Simulation summary

Formula & Symmetry & Case & Theory & Result \\
\hline
InAlO & P3, no. 143 & - & r2SCAN meta-GGA & ΔHf -1.8 eV/atom \\
Nb2Si & I4/mcm, no. 140 & - & r²SCAN with the coupling to phonons & r2SCAN electronic specific heat coefficient γ, including any spin-orbit correction 5.74 mJ/(mol K²) \\
Na5TaO5 & C2/c, no. 15 & - & r2SCAN meta-GGA & formation energy relative to the convex hull 0.0 meV/atom; cohesive energy per atom 4.71 eV/atom; volumetric mass density 4.09 g/cc; spin-orbit-corrected formation energy per atom -2.203 eV/atom \\
Mg5VRh6 & Cmmm, no. 65 & - & r2SCAN meta-GGA & ρλ along the worst axis 13.1 ×10⁻¹⁶ Ω m² \\
luzonite-type InGa3P4 & P-43m & - & r2SCAN meta-GGA & P-site field-gradient asymmetry parameter 0.00 \\
Zn4P6N12S & I-43m, no. 217 & S self-interstitial, reservoirs: phases into which the host would decompose & r²SCAN with HSE06 band edges & ΔEf(q = +2) with the Fermi energy at the VBM 1.33 eV; ΔEf(q = +1) with the Fermi energy at the VBM 1.69 eV; ΔEf(q = 0) with the Fermi energy at the VBM 3.10 eV; ΔEf(q = -1) with the Fermi energy at the VBM 7.17 eV; ΔEf(q = -2) with the Fermi energy at the VBM 12.10 eV \\
Y4Sn3 & I-43d & - & r2SCAN meta-GGA & zz component of the Y electric-field-gradient tensor in its principal axis system -0.85 ×10²¹ V/m²; Y-site field-gradient asymmetry parameter 0.00; zz component of the Sn electric-field-gradient tensor in its principal axis system 7.47 ×10²¹ V/m²; Sn-site field-gradient asymmetry parameter 0.00 \\
Ca3Mg2Pd4 & C2/m, no. 12 & - & r2SCAN meta-GGA & G 23.6 GPa; modulus of elasticity 62.1 GPa; Poisson ratio (ν) 0.32; volumetric mass density 4.95 g/cc; bulk modulus (K) 55.8 GPa; universal elastic anisotropy index 0.14 \\
Zn3SSe2 & P31m, no. 157 & Cu substituting for Zn (next to 4 Se), sublattice concentration 1/18 & DFT-LDA & calculated widest gap in the density of states around EF 1.097 eV; calculated energy separation between the highest filled and lowest empty states 0.000 eV \\
Ca3Ga2O6 & I4/mmm, no. 139 & +2% [100] uniaxial strain & TASK & median optical excitation energy 10.66 eV \\
SrZr(PO4)2 & P-1, no. 2 & - & r2SCAN meta-GGA & phonon free energy at 50 K 88 meV/atom; phonon free energy at 100 K 86 meV/atom; phonon free energy at 200 K 78 meV/atom; phonon free energy at 298 K 63 meV/atom; phonon free energy at 600 K -15 meV/atom; phonon free energy at 1000 K -170 meV/atom \\
SrSnBr4 & P2/m, no. 10 & - & r²SCAN+rVV10 & formation energy relative to the convex hull 56 meV/atom; cohesive energy per atom 3.46 eV/atom; volumetric mass density 4.14 g/cc; spin-orbit-corrected formation energy per atom -1.564 eV/atom \\